Simulation summary

| Crystal | Space group | Case | Theory | Remark | Result |
|---|---|---|---|---|---|
| trigonal Ge5 Si1 | P3m1 | - | PET-OMAD-S (machine-learned potential) | - | volume 22.2 Å³ per atom |
| tetragonal Li₂CN₂ (dilithium cyanamide) | I4/mmm | - | DFT-PBEsol | - | calculated min. direct gap 3.646 eV |
| GeSiC2 | P-4m2 | - | PBEsol on HSE06 bands + spin-orbit coupling | - | electron mobility (∥ c, 300 K) 1990 cm² V⁻¹ s⁻¹ |
| rhombohedral chromic sulfide | - | - | r2SCAN+rVV10 | - | hole effective mass in the heaviest direction 1.10 m_e; VB1–VB2 splitting at the VBM 0.09 eV; minimum interband spacing to the next-higher band over near-edge electron states 0.00 eV; smallest separation ΔE_min to the next band for near-edge hole states 0.03 eV |
| monoclinic Cr1 O4 Os1 | P2₁/c | - | r2SCAN+U | - | spin polarisation of the current along its most favourable direction 58 %; largest altermagnetic band splitting 0.57 eV; average altermagnetic spin splitting 0.070 eV; energy gain of the most stable altermagnetic configuration over the lowest non-altermagnetic one 42.8 meV per magnetic atom |
| monoclinic Li1 Mn1 O5 V1 | C2 | - | r2SCAN+U | - | crystal density 3.30 g/cm³; E_compound − E_competing phases 37 meV atom⁻¹ |
| cubic Ga1 H1 Li1 Rh6 | F-43m | - | DFT (r2SCAN) | - | ΔE_f -0.15 eV per atom |
| tetragonal B2 N1 P1 | P-4m2 | - | DFT (LDA) | - | lowest optical phonon frequency at Γ (imaginary shown as negative) 409.6 cm⁻¹ |
| hexagonal Co3 Y1 Zn2 | P6/mmm | double counting: fixed, kelvin: 600 | PBEsol+DMFT at 600 K with a fixed double counting | - | magnetic-ion contribution to the states at the poorer edge of the DMFT gap (0 if there is no gap or a wide band sets it) 0.0 % |
| monoclinic Ag1 F4 Li1 | C2/m | no spin | DFT (r2SCAN) | - | ΔE_f -1.88 eV per atom |
| orthorhombic Co1 O4 Pt1 | Fdd2 | double counting: following, kelvin: 600 | PBEsol+DMFT at 600 K, paramagnetic | - | PM-state E_gap (DMFT) 0.0 eV; effective mass enhancement from dynamical mean-field theory 1.1; DMFT electronic specific heat coefficient per formula unit 12.5 mJ/(mol K²); largest long-lived local moment of the paramagnet along a single axis from dynamical mean-field theory 0.2 μB; largest DMFT instantaneous local moment m_inst along the spin quantisation axis 1.25 μB |
| KI3Cl2 | P21/m | - | r2SCAN+rVV10 | without LO-TO splitting | highest phonon wavenumber at q = 0 (without LO–TO splitting) 251 cm⁻¹ |